1. Al8 Fe3 Mg9 O48 Si12 (P1, #1): r2SCAN+U first-neighbor distance r(Si–O) 1.63 Å, first-neighbor distance r(Al–O) 1.88 Å, first-neighbor distance r(Mg–O) 2.18 Å, first-neighbor distance r(Fe–O) 2.20 Å
2. Pd2 Y5 (C2/c, #15): DFT (r2SCAN) worst-axis resistivity scaling figure of merit ρ0 × λ 32.8 ×10⁻¹⁶ Ω m², transport spin polarisation 2 %
3. FeSi4P4 (P1), P vacancy, site 1a at 0.76 0.64 0.56: r2SCAN with HSE06 band edges (remark: further charges may be stable) emission linewidth at 300 K for hole capture by the 0 charge state 0.26 eV
4. Fe1 La3 Sn3 (C2/m, #12): DFT (r2SCAN) magnetization M 0.0 μB/atom
5. BiScIrO6 (P-31c), at 600 K: DFT (r2SCAN) median heat-carrier MFP 4.1 nm, median phonon group velocity (heat-carrying modes) 2.0 km s⁻¹, median phonon lifetime (heat-carrying modes) 2.2 ps
6. B1 Fe1 (P-6m2, #187), ε_biax = +1.5% in the (11-20) plane: hybrid DFT (HSE06) lowest ω_opt(Γ) (< 0 if imaginary) 538.2 cm^-1
7. Ti4Cu3Ni3 (Cmme), 2 + 2 superlattice: EAM (force field) (remark: doubtful: it relaxed to a cell whose proportions differ from the given one's by over 8%) atomic volume 14 Å^3/atom
8. BaRuO4F (P-1): DFT (r2SCAN) E above hull 71 meV atom⁻¹, energy of cohesion 4.84 eV per atom, ρ_calc 4.60 g/cc
9. C12H16Br2CuN8 (C2/c): r2SCAN+rVV10 magnetization M 0.0 μB/atom
10. CaAg2CuF6 (P21/c): DFT (r2SCAN) C11 99.9 GPa, C12 70.9 GPa, C13 59.0 GPa, C22 107 GPa, C23 53.0 GPa, C33 84.3 GPa
11. Na3SrEu2BiSb2 (Amm2): r2SCAN+rVV10 electron density-of-states effective mass 0.49 m_0, Nc at 300 K 8.5e+18 per cm³, separation between the lowest conduction band and the next one of the same spin 0.42 eV, effective mass of a hole (m*h) 2.4 m_0, density-of-states mass md* for holes 3.0 m_0, Nv at 300 K 1.3e+20 per cm³
12. Mn1 Pd1 Te4 (C2/m, #12): r2SCAN+rVV10 ρ_calc 7.33 g/cc, ΔE vs. competing phases 24 meV atom⁻¹, energy of cohesion 3.34 eV per atom, total DOS at the Fermi energy 0.39 per eV per atom
13. C2 Cd1 N4 Zn1 (R-3m, #166), m/n superlattice, m = 2, n = 2: rVV10 atomic volume 12 Å^3/atom
14. Ba4 Ir3 O12 Ti1 (R-3m, #166): DFT (r2SCAN) partial DOS of Ba 5d states at EF per eV and Ba atom 0.034, partial DOS of Ti 3d states at EF per eV and Ti atom 0.017, partial DOS of Ir 5d states at EF per eV and Ir atom 1.06, partial DOS of O 2p states at EF per eV and O atom 0.27
15. Ag1 Mg2 Pd1 (Fm-3m, #225): DFT (r2SCAN) (remark: metallic, and in good metals electrons carry most of the heat) Wiedemann–Franz electronic thermal conductivity at 300 K 180 W/mK, ratio of bulk modulus to shear modulus 2.61, longitudinal speed of sound 4.49 km s⁻¹, shear wave velocity 2.26 km s⁻¹, average acoustic velocity 2.54 km s⁻¹, TD 295 K, minimum lattice thermal conductivity κ_min 0.76 W/mK
16. In1 Sb1 Se1 (Pm, #6), electrons: r2SCAN + spin-orbit coupling thermopower at 300 K for a doping level of 1e+18 cm⁻³ -378 μV/K, thermopower at 300 K for a doping level of 1e+19 cm⁻³ -186 μV/K, thermopower at 300 K for a doping level of 1e+20 cm⁻³ -70 μV/K, thermopower at 300 K for a doping level of 1e+21 cm⁻³ -42 μV/K
17. As1 Nb2 Zr1 (Cmcm, #63): DFT (r2SCAN) 4p orbital population per As atom (occupied states) 3.6, arsenic 4p band centre (filled states only, Fermi level at zero) -4.51 eV
18. (131)-oriented Au1 Sn2 Sr1 surface (Cmcm, #63), outermost layer Au, subsurface Sn: DFT (r2SCAN) surface formation energy 0.5 J m⁻²
19. Cd1 Hg3 O4 (Pm, #6), (010) biaxial strain, ε∥ = +2%, ε⊥ = 0: DFT (r2SCAN) computed bandgap 0.7 eV
20. Ni3Co3Te8 (R-3m): DFT (r2SCAN) electric field gradient Vzz at Co -2.65 ×10²¹ V/m², electric field gradient asymmetry η at the cobalt nucleus 0.14, abs(CQ) for Co 26.9 MHz, highest-frequency Co NQR line 5.75 MHz
21. Bi4 O4 Se3 (Amm2, #38): r2SCAN + spin-orbit coupling (remark: The undoped crystal's own electrons and holes change the coefficient by 10 μV/K or more up to 10¹⁹ per cm³ at 600 K and up to 10¹⁹ at 900 K, and the second set's often at heavier doping and lower temperature too. Those values hang on the gap, and on giving electrons and holes the same relaxation time. r2SCAN usually makes a gap too narrow. HSE06 gives these bands a gap of 0.71 eV) Seebeck coefficient along a at zero doping and T = 600 K 233 μV/K, Seebeck coefficient along a at zero doping and T = 900 K 159 μV/K, undoped thermopower at 300 K with ∇T along b 466 μV/K, undoped thermopower at 600 K with ∇T along b 239 μV/K, undoped thermopower at 900 K with ∇T along b 145 μV/K
22. B6 Co20 Mn3 (Fm-3m, #225): DFT (PBEsol) transport EPC parameter in the minority spin channel 0.62
23. C13H14Cl2CoN2 (P21/m, #11): hybrid DFT (HSE06) computed bandgap 4.0 eV
24. Be1 Cd1 S2 (Pmc21, #26), evaluated at temperature T = 600 K: DFT (r2SCAN) median heat-carrier MFP 69 nm, median phonon group velocity (heat-carrying modes) 2.6 km s⁻¹, median phonon lifetime (heat-carrying modes) 27 ps